DFT results

Calculations on bismuth indate (Pna2<sub>1</sub>) with Boltzmann equation in the hybrid HSE06 yield a κ<sub>C</sub>/(κ<sub>P</sub> + κ<sub>C</sub>) at 300 K (phonon BTE, HSE06) of 27.36 %, a ratio of largest to smallest principal lattice thermal conductivity at 300 K from the phonon Boltzmann equation at the HSE06 level of 1.42, a κ<sub>L</sub> along the lowest-κ direction at 300 K (HSE06, BTE) of 1.57 W m⁻¹ K⁻¹, a mode-averaged relative phonon linewidth ⟨Γ/ω⟩ (HSE06 + BTE, 300 K) of 5.49 % and a directionally averaged HSE06 κ<sub>L</sub> at 300 K of 1.94 W m⁻¹ K⁻¹. Calculations on ordered Ge<sub>0.25</sub>Si<sub>0.75</sub> (Pmmn) with DFT (PBEsol) yield a lowest zone-center optical phonon frequency (negative if imaginary) of 93.68 cm-1. Calculations on a dilute Ga solute in B20 MnSi (P213) with DFT (r2SCAN) (remark: it replaces Si; with a chemical potential of -0.14 eV for the replaced atom) yield a ΔH<sub>sol</sub> (elemental solute reference) of 0.48 eV. Calculations on Zr<sub>3</sub>PtS<sub>4</sub>Se<sub>2</sub>Te<sub>2</sub> (P1) with DFT (LDA) yield a volume per atom of 22.7 A^3/atom. With DFT (r2SCAN), we obtain for ordered Hf<sub>0.8</sub>Ti<sub>0.2</sub>N (R-3m) a net magnetic moment μ of 0.00 μ_B/atom. Calculations on Fe<sub>3</sub>IrPt<sub>4</sub> (Pmma) with DFT (r2SCAN) yield a Fe 3d projected DOS at the Fermi level (states/eV per Fe atom) of 0.47, an Ir 5d projected DOS at the Fermi level (states/eV per Ir atom) of 1.02 and a Pt 5d projected DOS at the Fermi level (states/eV per Pt atom) of 0.37. With DFT (r2SCAN), we obtain for the (011) surface of orthorhombic BaF2 (Pnma) (ending in F over F and Ba) an energy of occupied surface states above the valence band maximum of 0.31 eV and a mean tensile surface stress (τ<sub>11</sub> + τ<sub>22</sub>)/2 of -0.2 N/m. Calculations on Sr<sub>2</sub>LaMoO<sub>6</sub> (C2/m) with r²SCAN+U yield a 2p-projected electron count per O site in the occupied bands of 5.0 and an occupied O 2p band center relative to the valence band maximum of -3.17 eV. With DFT (PBEsol), we obtain for thallium niobate (P4mm) a crystallographic density D<sub>x</sub> of 7.29 g/cm^3 and an energy above the convex hull of competing phases of 44 meV atom⁻¹. With DFT (r2SCAN), we obtain for TiPt<sub>6</sub>Al (P4/mmm) a volume-normalized absorption cross section of a small nanosphere in water (400–700 nm) of 7.8 μm²/μm³ and a volume-normalized absorption cross section of a small nanosphere in water (700–1350 nm) of 2.7 μm²/μm³. Calculations on AgVP<sub>2</sub>S<sub>6</sub>(010) (P2/c) (terminated by Ag over 2 S, from the bulk band edges) with r²SCAN+rVV10 yield a surface ionization energy of 5.70 eV. Calculations on MnFe<sub>3</sub>P<sub>4</sub> (Pm) with DFT (r2SCAN) yield a maximum spin moment within an atomic sphere of 1.99 μB. Calculations on Cd6S4TeSe (Cm) with DD-r²SCANH yield a calculated VBM–CBM gap of 2.32 eV. Calculations on Y3MnNi8 (R3m) with DFT (r2SCAN) yield an average formation energy E<sub>f</sub> for a vacancy set of 1.14 eV. With r²SCAN+rVV10, we obtain for C<sub>10</sub>H<sub>7</sub>ClN<sub>4</sub> (P-1) an electron effective mass of 7.20 m₀. With MS1, we obtain for Sn4S7O (P1) a direction-averaged hole mass m<sub>h</sub> (harmonic mean) of 0.899 m₀. Calculations on Cu<sub>3</sub>TaTe<sub>2</sub>Se<sub>2</sub> (Cmm2) with r²SCAN+rVV10 and r²SCAN yield a piezoelectric stress coefficient e<sub>33</sub> maximized over crystal orientation of 0.17 C m⁻², a maximum longitudinal piezoelectric strain coefficient of 3.2 pC/N, a maximum shear piezoelectric charge constant of 5.6 pC/N, a hydrostatic charge coefficient d<sub>h</sub> (absolute value) of 1.8 pC/N, a maximum longitudinal piezoelectric voltage coefficient of 44.9 mV m/N and a largest squared thickness coupling factor of 0.6 %. With DFT (r2SCAN), we obtain for RhPd<sub>4</sub>Al<sub>5</sub> (P4/mmm) an elastic constant C<sub>11</sub> of 221 GPa, an elastic constant C<sub>12</sub> of 154 GPa, an elastic constant C<sub>13</sub> of 165 GPa, an elastic constant C<sub>33</sub> of 204 GPa, an elastic constant C<sub>44</sub> of 98.1 GPa and an elastic constant C<sub>66</sub> of 93.4 GPa. Calculations on Zr2Pd9Au (P4/mmm) with DFT (r2SCAN) yield a volume per atom of 15.9 A^3/atom. With DFT (r2SCAN), we obtain for Rb2RuO4 (Pnma) a mean atoms-in-molecules (AIM) basin volume for Rb of 26.0 Å³, a mean atoms-in-molecules (AIM) basin volume for Ru of 12.6 Å³ and a mean atoms-in-molecules (AIM) basin volume for O of 18.6 Å³. With DFT (r2SCAN), we obtain for Pd<sub>3</sub>Ag<sub>2</sub>Se<sub>2</sub> (C2/m) a volume per atom of 17.7 A^3/atom. With DD-RSH-CAM, we obtain for the point defect Vac<sub>O</sub> in Ba<sub>2</sub>Zr<sub>7</sub>O<sub>16</sub> (R-3) (site 18f at 0.01 0.29 0.14) (remark: further charges may be stable) a transition level ε(2+/+) measured from the VBM of 4.50 eV, a transition level ε(2+/+) measured down from the CBM of 1.99 eV, a transition level ε(+/0) measured from the VBM of 4.73 eV and a transition level ε(+/0) measured down from the CBM of 1.77 eV. Calculations on MgHg<sub>2</sub>S<sub>3</sub>(010) (Imm2) (6.1 Å film) with revTPSS yield a calculated VBM–CBM gap of 1.75 eV. Calculations on Mg<sub>3</sub>Ag<sub>2</sub>Al (P4/mmm) with DFT (r2SCAN) yield a volume-normalized absorption cross section of a small nanosphere in water (400–700 nm) of 8.1 μm²/μm³ and a volume-normalized absorption cross section of a small nanosphere in water (700–1350 nm) of 2.2 μm²/μm³.